DFT results

(001)-oriented tetragonal Mn5Si2 surface (P41212), top layer Si (out of MnSi), then 2 Mn, MnSi, MnSi, 2 Mn, MnSi and 2 Mn and, on the other side, top layer Mn (out of MnSi), then 2 Mn, MnSi and 2 Mn | r2SCAN | mean surface energy: 1.74 J/m² | mean tensile surface stress averaged over directions: 0.3 N/m
(001)-oriented tetragonal DyPd2Si2 surface (I4/mmm), top layer Dy, then Si and, on the other side, top layer Si, then 2 Pd | r2SCAN | mean surface energy: 1.80 J/m² | mean tensile surface stress averaged over directions: 0.2 N/m
(110)-oriented monoclinic Ba12V4O19 surface (C2/m), top layer Ba2O (out of Ba4O), then 2 O and, on the other side, top layer 2 Ba (out of Ba4O), then O | r2SCAN | mean surface energy: 0.61 J/m² | mean tensile surface stress averaged over directions: 0.1 N/m
(100)-oriented CaF2-type cobalt disilicide surface, top layer 2 Si, then Co and, on the other side, top layer Co, then 2 Si | r2SCAN | mean surface energy: 2.46 J/m² | mean tensile surface stress averaged over directions: 0.2 N/m